First-principles data

[GGA-PBEsol] tetragonal ordered Sn0.5Si0.5O2 (space group #88): unit-cell volume (24 atoms) = 234.7 Å³